Calculated properties

| Crystal | Space group | System | Theory | Median heat-carrier MFP [nm] | Median speed of heat-carrying phonons [km/s] | Median heat-carrier lifetime [ps] |
|---|---|---|---|---|---|---|
| molybdenum hemicarbide | P-31m, no. 162 | temperature: 300 K | DFT (r2SCAN) | 58 | 3.2 | 20 |